1. Fm-3m RbF(100) on I4mm BaSrTi2O6(110) [perovskite (100)]: r²SCAN+rVV10 separation work 1.71 J/m^2, shortest interatomic distance across the interface 2.07 Å, interfacial dipole energy -2.65 eV
2. NbPt2SSe5 (space group P3m1): rVV10 DOS near EF (about ±0.2 eV) 0.330 states/eV per atom, GH 26.58 GPa, E_Hill 66.80 GPa, elastic stiffness constant C11 137.8 GPa, elastic stiffness constant C12 41.65 GPa, elastic stiffness constant C13 26.77 GPa
3. tetragonal Pt6Si2As (space group I4/mmm), (001) surface: the study of adsorption in HSE06 (starting from r²SCAN's structures) energy of hydrogen adsorption with the Heyd–Scuseria–Ernzerhof (HSE06) functional -0.45 eV, energy of sulfur adsorption with the Heyd–Scuseria–Ernzerhof (HSE06) functional 0.02 eV, difference in adsorption energies (H minus S) at the HSE06 level -0.46 eV
4. Mg4Cu2In (space group R-3m): PET-MAD-S 1.6 (machine-learned potential) (remark: without LO-TO splitting) highest optical phonon frequency at Γ 282 cm⁻¹
5. rhombohedral CaMn2SnO6 (space group R3): r²SCAN+U magnetic moment 0.80 μB per atom
6. tetragonal zircon BVO, +4.5% uniaxial strain along [001]: PBEsol lowest optical-branch frequency at the BZ center (negative for an imaginary mode) 37.54 cm⁻¹
7. tetragonal BaSr2In2 (space group P4/mbm): r2SCAN volume per atom 40.1 Å³ per atom
8. orthorhombic Y2Co3RuP4 (space group C222): PBEsol+SOC magnetic moment 0.14 μB per atom
9. reidite (zirconium silicate): PBE0 ΔHf -3.22 eV atom⁻¹; vs lab value: ZrSiO4 (zircon, I41/amd): formation enthalpy -2033.4 kJ/mol, or -3.5125 eV/atom
10. monoclinic hydrogen trititanate (space group C2/m), hole-type charge carriers: r²SCAN + spin-orbit coupling (remark: The holes are so heavy that they may hop rather than move in bands, which the calculation assumes) Seebeck coefficient at 300 K and a carrier concentration of 1e+18 cm⁻³ 783 μV K⁻¹, Seebeck coefficient at 300 K and a carrier concentration of 1e+19 cm⁻³ 584 μV K⁻¹, Seebeck coefficient at 300 K and a carrier concentration of 1e+20 cm⁻³ 386 μV K⁻¹, Seebeck coefficient at 300 K and a carrier concentration of 1e+21 cm⁻³ 192 μV K⁻¹
11. tetragonal Fe2AuAl3 (space group P4/mmm): r2SCAN Fe-projected spin moment magnitude from a calculation with spin-orbit coupling 1.65 Bohr magnetons
12. rhombohedral Mg2Hg5S7 (space group R3m): PET-OMAD-S (machine-learned potential) lowest optical-branch frequency at the BZ center (negative for an imaginary mode) 15.45 cm⁻¹
13. La4In2C (space group I41/amd): r2SCAN ΔHf -0.48 eV atom⁻¹
14. zinc-blende manganese telluride, (100) surface: r2SCAN specific surface energy 0.42 J/m^2
15. amorphous Al2O3–largely disordered La interface, with 7 O/nm² at the interface: r²SCAN with HSE06 band edges (remark: a learned potential made the glass; doubtful) Schottky barrier to the valence band 5.328 eV
16. tetragonal Ca2LaAl (space group P4mm): r2SCAN Ca-3d N(EF) per eV per Ca atom 0.36, La-5d N(EF) per eV per La atom 0.60, La-4f N(EF) per eV per La atom 0.056, Al-3p N(EF) per eV per Al atom 0.25